DFT results

With r²SCAN, we obtain for Al₆GaNAs₆ (Cm) a shortest N–neighbor distance in the first coordination shell of 1.922 angstrom and a longest center-to-vertex distance in the N coordination polyhedron of 2.172 angstrom.
With r²SCAN+D3(BJ), we obtain for CuC₄N₂H₄Cl₂ (C2/m) a shortest N–neighbor distance in the first coordination shell of 1.336 angstrom and a longest center-to-vertex distance in the N coordination polyhedron of 1.336 angstrom.